DFT results

Ca vacancy in Ca6HfO8 (space group Fm-3m) (in the growth that favours it most) was studied in r2SCAN with HSE06 band edges, where its ΔHf (EF = E_VBM + Eg/2) equals 0.54 eV.
Within r2SCAN with HSE06 band edges, a carbon atom occupying an oxygen lattice site (C_O) in Nb₂P₄O₁₅ (space group P2₁) (lattice site 2a (0.48 0.77 0.72), growth environment most favourable for its incorporation) (remark: further charges may be stable) is found to have a ΔHf (EF = E_VBM + Eg/2) of 2.15 eV.
Within r2SCAN with HSE06 band edges, a silicon-on-nitrogen antisite (Si_N) in orthorhombic beryllium silicon nitride (space group Pna2₁) (lattice site 4a (0.08 0.62 0.37), growth environment most favourable for its incorporation) (remark: further charges may be stable) is found to have a ΔHf (EF = E_VBM + Eg/2) of 7.16 eV.
An aluminum atom occupying a magnesium lattice site (Al_Mg) in MgGa₂SiAs₄ (space group I4̄2m) (in the growth environment that most promotes this defect) was studied in r2SCAN with HSE06 band edges, where its ΔHf (EF = E_VBM + Eg/2) equals 0.16 eV.
Interstitial H in Sr2GaTaO6 (space group I4/m) (in the growth that favours it most) was studied in r2SCAN with HSE06 band edges (remark: further charges may be stable), where its ΔHf (EF = E_VBM + Eg/2) equals 1.55 eV.
A hydrogen interstitial (Hᵢ) in cubic KY₃F₁₀ (in the growth environment that most promotes this defect) was studied in r2SCAN with HSE06 band edges, where its ΔHf (EF = E_VBM + Eg/2) equals 0.73 eV.
N on S's site in Sc2S3 (space group Fddd) (site 32h at 0.12 0.37 0.21, in the growth that favours it most) was studied in r2SCAN with HSE06 band edges, where its ΔHf (EF = E_VBM + Eg/2) equals 1.61 eV.
A fluorine atom occupying an oxygen lattice site (F_O) in okayamalite (Ca₂SiB₂O₇) (site 4e, (x, y, z) = (0.36, 0.86, 0.75), μ limit with the lowest defect E_form) was studied in r2SCAN with HSE06 band edges, where its ΔHf (EF = E_VBM + Eg/2) equals 0.70 eV.
Within r2SCAN with HSE06 band edges, N on O's site in AgZnPO4 (space group P21) (site 2a at 0.23 0.17 0.68, in equilibrium with the phases into which the crystal would decompose) (remark: further charges may be stable) is found to have a ΔHf (EF = E_VBM + Eg/2) of 4.14 eV.
Within r2SCAN+rVV10 with HSE06 band edges, a potassium atom occupying a barium lattice site (K_Ba) in perovskite barium zirconium trisulfide (in the growth environment that most promotes this defect) (remark: further charges may be stable) is found to have a ΔHf (EF = E_VBM + Eg/2) of 0.58 eV.
Within r2SCAN with HSE06 band edges, a neodymium vacancy defect (Vac_Nd) in NdPS (space group Pnma) (Wyckoff position 4c at (0.02, 0.25, 0.15), growth conditions giving the defect its lowest formation energy) (remark: further charges may be stable) is found to have a ΔHf (EF = E_VBM + Eg/2) of 2.79 eV.
A silver vacancy defect (Vac_Ag) in AgInGeTe₄ (space group I4̄) (in the growth environment that most promotes this defect) was studied in r2SCAN+rVV10 with HSE06 band edges, where its ΔHf (EF = E_VBM + Eg/2) equals 0.36 eV.
An aluminum atom occupying a magnesium lattice site (Al_Mg) in Ag₂MgSiTe₄ (space group I4̄2m) (in the growth environment that most promotes this defect) was studied in r2SCAN+rVV10 with HSE06 band edges, where its ΔHf (EF = E_VBM + Eg/2) equals 0.82 eV.
Within r2SCAN+rVV10 with HSE06 band edges, a calcium vacancy defect (Vac_Ca) in Ba₂CaTe₃ (space group P3̄m1) (in the growth environment that most promotes this defect) is found to have a ΔHf (EF = E_VBM + Eg/2) of 1.38 eV.
Cl on O's site in tetragonal BiOCl (space group P4/nmm) (in the growth that favours it most) was studied in r2SCAN+rVV10 with HSE06 band edges, where its ΔHf (EF = E_VBM + Eg/2) equals 1.04 eV.
Within r2SCAN with HSE06 band edges, a fluorine atom occupying an oxygen lattice site (F_O) in BaSi₂O₅ (barium disilicate) (space group C2/c) (8f (0.23, 0.01, 0.91), growth conditions giving the lowest defect formation energy) is found to have a ΔHf (EF = E_VBM + Eg/2) of -0.06 eV.
Within r2SCAN with HSE06 band edges, a cesium-on-potassium antisite (Cs_K) in CsK₂Ho(PO₄)₂ (space group P3̄m1) (in the growth environment that most promotes this defect) is found to have a ΔHf (EF = E_VBM + Eg/2) of 0.18 eV.
Mg on Ga's site in GaAlSb2 (space group I-42d) (in the growth that favours it most) was studied in r2SCAN+rVV10 with HSE06 band edges, where its ΔHf (EF = E_VBM + Eg/2) equals 0.18 eV.
Within r2SCAN with HSE06 band edges, a titanium vacancy defect (Vac_Ti) in TiSn₉O₂₀ (space group C2/m) (in the growth environment that most promotes this defect) is found to have a ΔHf (EF = E_VBM + Eg/2) of 8.71 eV.
N on P's site in CdP2 (space group I4122) (in the growth that favours it most) was studied in r2SCAN with HSE06 band edges, where its ΔHf (EF = E_VBM + Eg/2) equals 1.85 eV.
Hg on Ag's site in AgCuHgSiSe4 (space group I-4) (in the growth that favours it most) was studied in r2SCAN with HSE06 band edges (remark: further charges may be stable), where its ΔHf (EF = E_VBM + Eg/2) equals -0.07 eV.
A lanthanum atom occupying a mercury lattice site (La_Hg) in AgHg₂AlTe₄ (space group I4̄2m) (in the growth environment that most promotes this defect) was studied in r2SCAN+rVV10 with HSE06 band edges, where its ΔHf (EF = E_VBM + Eg/2) equals 1.34 eV.
Within r2SCAN with HSE06 band edges, a zirconium vacancy defect (Vac_Zr) in Ba₂PtZrO₆ (space group Fm3̄m) (in the growth environment that most promotes this defect) (remark: further charges may be stable) is found to have a ΔHf (EF = E_VBM + Eg/2) of 1.56 eV.
A nitrogen atom occupying an oxygen lattice site (N_O) in Sr₂ScGaO₅ (space group Ima2) (4b site (0.25, 0.66, 0.34), under growth conditions most favorable to the defect) was studied in r2SCAN with HSE06 band edges, where its ΔHf (EF = E_VBM + Eg/2) equals 1.45 eV.
Within r2SCAN+rVV10 with HSE06 band edges, a hydrogen interstitial (Hᵢ) in Mg₃ZnTe₄ (space group P4̄3m) (in the growth environment that most promotes this defect) is found to have a ΔHf (EF = E_VBM + Eg/2) of 1.89 eV.
A nitrogen atom occupying an oxygen lattice site (N_O) in AgSnO(AsO₄) (space group C2/c) (8f site at (0.1, 0.21, 0.62), in equilibrium with the host's decomposition products) was studied in r2SCAN with HSE06 band edges, where its ΔHf (EF = E_VBM + Eg/2) equals 3.75 eV.
A fluorine atom occupying a sulfur lattice site (F_S) in Cd₂ZnS₃ (space group Imm2) (2b site (0, 0.5, 0.72), under growth conditions most favorable to the defect) was studied in r2SCAN with HSE06 band edges (remark: further charges may be stable), where its ΔHf (EF = E_VBM + Eg/2) equals 0.50 eV.
Within r2SCAN with HSE06 band edges, a neodymium atom occupying an yttrium lattice site (Nd_Y) in YAg₂GaS₄ (space group P1) (lattice site 1a (0.86 0.08 0.44), growth environment most favourable for its incorporation) is found to have a ΔHf (EF = E_VBM + Eg/2) of 0.10 eV.
Within r2SCAN+rVV10 with HSE06 band edges, an aluminum vacancy defect (Vac_Al) in In₂AlSb₃ (space group I4̄m2) (in the growth environment that most promotes this defect) (remark: further charges may be stable) is found to have a ΔHf (EF = E_VBM + Eg/2) of 1.82 eV.
A praseodymium atom occupying a scandium lattice site (Pr_Sc) in thortveitite-type scandium pyrosilicate (in the growth environment that most promotes this defect) was studied in r2SCAN with HSE06 band edges, where its ΔHf (EF = E_VBM + Eg/2) equals 0.69 eV.
A hydrogen interstitial (Hᵢ) in GaAl₂P₃ (space group Cc) (in the growth environment that most promotes this defect) was studied in r2SCAN with HSE06 band edges, where its ΔHf (EF = E_VBM + Eg/2) equals 2.09 eV.
Within r2SCAN with HSE06 band edges, a nitrogen atom occupying an oxygen lattice site (N_O) in AgNb(PO₄)₂ (space group C2/m) (Wyckoff site 8j, x = 0.08, y = 0.26, z = 0.67, optimal growth conditions for forming the defect) (remark: further charges may be stable) is found to have a ΔHf (EF = E_VBM + Eg/2) of 3.25 eV.